[r²SCAN] SnGe2O6 (C2/c): modulus of rigidity (G) = 50.4 GPa, E = 124 GPa, Poisson's ratio ν = 0.23, theoretical density = 5.00 g/cm³, B = 77.0 GPa, A^U = 0.30
[r²SCAN] Sc3Zn4Ga2 (C2/m, no. 12): modulus of rigidity (G) = 66.1 GPa, E = 159 GPa, Poisson's ratio ν = 0.20, theoretical density = 5.75 g/cm³, B = 87.5 GPa, A^U = 0.26
[r²SCAN] BaPtGe (P2_13, no. 198): modulus of rigidity (G) = 24.8 GPa, E = 66.8 GPa, Poisson's ratio ν = 0.35, theoretical density = 8.59 g/cm³, B = 73.1 GPa, A^U = 0.20
[r²SCAN] NaWO3 (Pm-3m): modulus of rigidity (G) = 114 GPa, E = 294 GPa
[r²SCAN] ScPtAl2 (Cmcm, no. 63): modulus of rigidity (G) = 65.0 GPa, E = 166 GPa, Poisson's ratio ν = 0.28, theoretical density = 7.06 g/cm³, B = 123 GPa, A^U = 0.55
[r²SCAN+rVV10] BaEr2Te4 (Pnma, no. 62): modulus of rigidity (G) = 24.3 GPa, E = 62.0 GPa, Poisson's ratio ν = 0.27, theoretical density = 6.75 g/cm³, B = 45.8 GPa, A^U = 0.11
[r²SCAN] Ra3SiO5 (I4/mcm): modulus of rigidity (G) = 33 GPa, E = 87 GPa
[r²SCAN] Ni7GaAs2 (I4/mmm, no. 139): modulus of rigidity (G) = 68.8 GPa, E = 183 GPa, Poisson's ratio ν = 0.33, theoretical density = 8.50 g/cm³, B = 181 GPa, A^U = 0.99
[r²SCAN] Zr2Ni3Si4 (Cmce, no. 64): modulus of rigidity (G) = 104 GPa, E = 263 GPa
[r²SCAN] high-temperature clinoenstatite (MgSiO3) (C2/c): modulus of rigidity (G) = 68.1 GPa, E = 172 GPa, Poisson's ratio ν = 0.26, theoretical density = 3.10 g/cm³, B = 118 GPa, A^U = 0.39; vs observed: bulk modulus = 104 GPa (clinoenstatite HP-C2/c, high-pressure phase); MgSiO3 (enstatite, Pbca): Poisson's ratio = 0.22; MgSiO3 (perovskite, Pnma): shear modulus = 175 GPa (298 K); MgSiO3 (phase not stated): Young's modulus = 90 GPa (ceramic), density = 3.192 g/cm³ (298 K)
[r²SCAN+U] cobalt metasilicate orthopyroxene: modulus of rigidity (G) = 63.2 GPa, E = 158 GPa, Poisson's ratio ν = 0.25, theoretical density = 4.21 g/cm³, B = 103 GPa, A^U = 0.12; vs observed: density = 4.222 g/cm³ (orthopyroxene)
[r²SCAN] ScRuGa5 (P4/mmm): modulus of rigidity (G) = 50.3 GPa, E = 130 GPa, Poisson's ratio ν = 0.29, theoretical density = 6.96 g/cm³, B = 104 GPa, A^U = 0.72